Calculated properties

* HgAu$_{2}$F$_{8}$ [P4/mcc], electrons as charge carriers: HSE06 with spin–orbit coupling Seebeck coefficient at 300 K (doping 1e+18 per cm³) -519 μV/K, Seebeck coefficient at 300 K (doping 1e+19 per cm³) -322 μV/K, Seebeck coefficient at 300 K (doping 1e+20 per cm³) -141 μV/K
* C$_{10}$H$_{18}$ [P2$_{1}$/c]: r²SCAN+rVV10 shifted to the HSE06 gap refractive index at long wavelengths 1.62, electronic permittivity 2.61, refractive index at 589 nm 1.64, birefringence at long wavelengths 0.087, birefringence at 589 nm 0.100, Abbe number 45
* PdPt$_{3}$Ga$_{4}$ [R3]: r²SCAN wavelength (dip in reflectance) 630 nm, reflectance (dip in reflectance) 48 %
* LaSn$_{2}$Sb [P4/mmm]: rev-vdW-DF2 computed band gap 0.00 eV
* Rb$_{2}$Ni$_{3}$S$_{4}$ [Fmmm], 600 K: r²SCAN lattice thermal conductivity (a) 2.1 W/(m K), lattice thermal conductivity (b) 1.9 W/(m K), lattice thermal conductivity (c) 0.31 W/(m K)
* SrAuAs [P6$_{3}$/mmc]: HISS computed band gap 0.00 eV
* GaTeS [Cmcm], external pressure of 4.5 GPa: GGA-PBEsol volume 21.1 Å³ per atom
* Sc6BiSb5 [C2/m]: r²SCAN+rVV10 permittivity at 633 nm (ε1) 8.2, permittivity at 633 nm (ε2) 16